compound; space group; functional; remark; maximum zone-center phonon frequency (no LO-TO splitting) [cm⁻¹]
ordered SiSe0.5S1.5; No. 8; r²SCAN+rVV10; without LO-TO splitting; 604
Al2Zn2MgCa; No. 164; PBEsol; without LO-TO splitting; 296